Simulation summary

[rev-vdW-DF2] NaCl-type YSb: orientation-averaged shear modulus G = 38.6 GPa, E (polycrystalline average) = 98.1 GPa, ν_iso = 0.271, elastic stiffness constant C11 = 168 GPa
[DFT (r2SCAN)] Ca3GaGe3 in Imm2: ⟨ε2^inter⟩ (800–2500 nm) = 15
[r2SCAN+rVV10] SrLa4Sb5 in Immm: unscreened free-carrier plasma energy ħω_p = 2.20 eV, lowest principal unscreened plasma frequency = 1.83 eV, energy of the lowest-lying plasmon = 9.55 eV, solar-weighted absorptance of an optically thick sample = 65 %, visible light transmittance of a 10 nm film = 50 %, hyperbolic bandwidth = 0.00 eV
[DFT (r2SCAN)] PtF4 in Fdd2 (remark: signs depend on the cell's orientation): d15 coefficient = -6.5 pC/N, d24 coefficient = -3.9 pC/N, d31 coefficient = -2.0 pC/N, d32 coefficient = -0.8 pC/N, d33 coefficient = -5.9 pC/N
[DFT (r2SCAN)] Ca2Pt7Al12 in P-6: real relative permittivity (n² − k²) at 633 nm = -3.7, imaginary permittivity ε″ at 633 nm = 19
[PET-MAD-S 1.6 (machine-learned potential)] K2GaF5 in P4/mmm (remark: without LO-TO splitting): highest-frequency Γ mode without LO–TO splitting = 548 cm⁻¹
[DFT (PBEsol)] Fe3Co4Ge2 in P-3m1: majority-spin plasma energy = 4.8 eV, majority-spin density of states at the Fermi level = 0.21 per eV per atom, e–ph coupling parameter λ_maj of majority-spin electrons = 0.19, transport e-ph coupling strength of majority-spin electrons = 0.20, spin-resolved plasma frequency (minority channel) = 1.6 eV, minority-spin DOS at EF = 0.32 per eV per atom
[DFT (r2SCAN)] La6Mg22Al in Fm-3m: number of electrons outside the atoms per formula unit = 1.01
[r2SCAN+rVV10] KIn2I3 in I4/mmm: effective mass of electrons in the (001) plane = 0.27 m0, c-axis electron effective mass = 1.3 m0
[r2SCAN+U] PbFeGe3O7(OH)2·H2O in P21/m: electron effective mass at 9° from [101] = 0.48 m0, electron effective mass at 4° from [10−1] = 0.69 m0, conduction-band effective mass along b = 3.4 m0
[DFT (r2SCAN)] ordered Ta0.8Nb0.2W in P4/mmm: average volume per atom = 17 Å³ per atom
[r2SCAN with HSE06 band edges] β-RuP4, Ge-on-P substitution, Wyckoff 2i, at 0.21 0.7 0.88 in direct coordinates: unpaired electron count at charge 0 = 1, unpaired electron count at charge -1 = 0.00
[r2SCAN+rVV10] RbAg2VBr8 in P-1: convex hull distance ΔE_hull = 43 meV/atom, cohesive energy per atom = 2.85 eV per atom, ρ_calc = 4.82 g/cm³
[hybrid DFT (HSE06)] ordered zincblende Si0.5Ge0.5, Be_i diffusion, 2+ charge state: energy barrier for three-dimensional migration = 0.06 eV
[DFT (LDA)] ordered Hf0.5Zr0.5SeTe in Pm, sheet, 2-layer: DOS within ~0.2 eV of EF = 0.167 states/eV per atom
[DFT (r2SCAN)] Au2MnIn in P2/m: dNN(Au–Mn) = 2.77 Å, dNN(Au–In) = 2.92 Å
[r2SCAN+rVV10] C6H10N2O2 in P-1: average Bader volume per C atom = 7.3 Å^3, average Bader volume per H atom = 5.4 Å^3, average Bader volume per O atom = 16.9 Å^3, average Bader volume per N atom = 13.6 Å^3
[DFT (r2SCAN)] Sc3O4Br in P4/mmm, constrained to the Lu3O4Br lattice: calculated bandgap energy = 2.4 eV
[DFT (r2SCAN)] Sc3Ru4Zn5 in P-3m1 (remark: the magnetic order is undecided): largest local moment = 0.18 μ_B, saturation magnetisation μ_0M_s = 0.03 T, spin polarization ratio at the Fermi energy (absolute value) = 10 %, energy of the lowest non-ferromagnetic order relative to the ferromagnetic state = 1 meV per magnetic atom
[r2SCAN+rVV10] BaAg2SiTe3Se in P1: occupied Te 5s band center relative to the valence band maximum = -11.84 eV, 5p orbital population per Te atom (occupied states) = 4.7, occupied Te 5p band center relative to the valence band maximum = -3.31 eV, 4p orbital population per Se atom (occupied states) = 4.8, occupied Se 4p band center relative to the valence band maximum = -3.78 eV
[DFT (r2SCAN)] tetragonal ZrO2(101) surface, O termination above O and 2 Zr: out-of-plane displacement of outer oxygen atoms (positive away from the slab centre) = 0.01 Å
[r2SCAN0] MgTe2O5 in Pbcn: calculated Eg (direct) = 4.35 eV
[DFT (r2SCAN)] La2N2S in C2/c: single-axis rms displacement u_rms (La, 0 K) = 0.034 Å, single-axis rms displacement u_rms (N, 0 K) = 0.059 Å, single-axis rms displacement u_rms (S, 0 K) = 0.051 Å
[r2SCAN+rVV10] Ba2GaTe4 in P21/m: stiffness coefficient c11 = 43.2 GPa, stiffness coefficient c12 = 14.7 GPa, stiffness coefficient c13 = 21.7 GPa, stiffness coefficient c22 = 78.0 GPa, stiffness coefficient c23 = 15.9 GPa, stiffness coefficient c33 = 46.5 GPa
[DFT (r2SCAN)] Bi3(O2)(PO4)3 in C2: energy separation to the next valence band of the same spin = 0.06 eV, energy offset to the valence-band maximum of the other spin channel = 0.16 eV
[DFT (r2SCAN)] ZrWGe2Si2 in C2/m: calculated bandgap energy = 0.0 eV
[DFT (r2SCAN)] ordered BeGe0.5Si0.5N2 in I-4 (remark: signs depend on the cell's orientation): d14 coefficient = 0.4 pC/N, d15 coefficient = -0.2 pC/N, d31 coefficient = -0.2 pC/N, d36 coefficient = 0.1 pC/N
[DFT (r2SCAN)] VS in Cmcm: modulus of elasticity in shear = 64 GPa, elastic modulus = 158 GPa
[r2SCAN with HSE06 band edges] Sr2PO3N in Pnma, vacancy on the O sublattice, 8d (0.23, 0.53, 0.33), at the defect's most favourable chemical potentials (remark: further charges may be stable): formation energy (EF = Eg/2) = 0.91 eV
[DFT (PBEsol)] InGa2Sb3 in I-4m2, at 2 GPa: wavenumber of the lowest-lying optical phonon at the Brillouin zone centre (negative if imaginary) = 35.97 cm⁻¹, average κL at 300 K = 10.74 W/(m K), phonon thermal conductivity κph in the plane normal to c at 300 K = 11.76 W/(m K), average κL at 300 K (isotopically pure) = 10.84 W/(m K)
[DFT (r2SCAN)] CrAg7 in Fm-3m: color coordinate L* = 90, CIELAB a* = 0.00, b* (CIELAB color) = 2, C* value in CIELAB color space = 2
[DFT (r2SCAN)] CaCF in C2/m: average partial charge on calcium by Bader partitioning = 1.63 e, average partial charge on carbon by Bader partitioning = -0.78 e, average partial charge on fluorine by Bader partitioning = -0.85 e